Calculated properties

r2SCAN+U run on tetragonal CaV4O9 (P4/n) finished: phonon mean free path at 50% cumulative lattice thermal conductivity at 300 K (BTE, r2SCAN+U) = 45.3 nm, four-phonon contribution to the total scattering rate of heat-carrying phonons at 300 K (BTE, r2SCAN+U) = 5.7 %, fraction of bulk lattice thermal conductivity retained at a grain size of 50 nm (300 K, r2SCAN+U) = 54 %
r2SCAN+U run on Cr3(PO4)2 (P21/c) finished: phonon mean free path at 50% cumulative lattice thermal conductivity at 300 K (BTE, r2SCAN+U) = 30.4 nm, four-phonon contribution to the total scattering rate of heat-carrying phonons at 300 K (BTE, r2SCAN+U) = 11.7 %